Computed values

1. beta-TeO2 (Pbca): r2SCAN+D4 magnetic moment per formula unit 0.00 μB
2. Sb₄Se₅S (P2₁/m): r2SCAN+rVV10 magnetic moment per formula unit 0.00 μB
3. PtPb2 (I4/mcm): PBEsol magnetic moment per formula unit 0.00 μB
4. full-Heusler Ru₂TiGa: r2SCAN magnetic moment per formula unit 0.00 μB
5. ScPdGe (P-62m): r2SCAN magnetic moment per formula unit 0.00 μB
6. Sc₅GeTe₄ (I4/m): r2SCAN magnetic moment per formula unit 0.00 μB
7. V₂OH₂F₂ (C2/c): LDA (remark: another spin order may be lower) magnetic moment per formula unit 4.00 μB
8. Sn₂SeS (Pmn2₁): r2SCAN magnetic moment per formula unit 0.00 μB
9. KFeMo₂O₈ (P3̄m1): PBEsol (remark: other calculations of this phase find no net moment) magnetic moment per formula unit 5.00 μB
10. Ti16N17 (P-6m2): r2SCAN+rVV10 magnetic moment per formula unit 0.00 μB
11. Pt₂ThSe₄ (I4₁/a): r2SCAN+D4 magnetic moment per formula unit 0.00 μB
12. anti-litharge copper(I) iodide: r2SCAN+rVV10 magnetic moment per formula unit 0.00 μB
13. Lu₃B₃N (P3̄m1): r2SCAN magnetic moment per formula unit 0.00 μB
14. copper gallium oxide (Pna2₁): r2SCAN+U+rVV10 magnetic moment per formula unit 0.00 μB
15. V₂CO (P4/mmm): r2SCAN-L (remark: not the ground state; doubtful) magnetic moment per formula unit 1.06 μB
16. PtAuGa2 (P-3m1): r2SCAN magnetic moment per formula unit 0.00 μB
17. As2Se2S (Cm): vdW-DF-cx magnetic moment per formula unit 0.00 μB
18. Gd₂Zn₂O₅ (P2/m): r2SCAN (remark: the magnetic order is undecided) magnetic moment per formula unit 4.67 μB
19. half-Heusler ErNiBi (F-43m): PBEsol (remark: other calculations of this phase find no net moment) magnetic moment per formula unit 2.80 μB
20. ZrRhCu₂ (I4/mmm): r2SCAN magnetic moment per formula unit 0.00 μB
21. Na₂LiBa₄AgTe₄F₄ (P222): r2SCAN magnetic moment per formula unit 0.00 μB
22. RbI2 (P-1): rev-vdW-DF2 magnetic moment per formula unit 0.00 μB
23. CaMg5Zn2 (Immm): r2SCAN magnetic moment per formula unit 0.00 μB
24. Cs₂CuMnI₂Cl₄ (Fmmm): r2SCAN+rVV10 (remark: another spin order may be lower) magnetic moment per formula unit 4.0 μB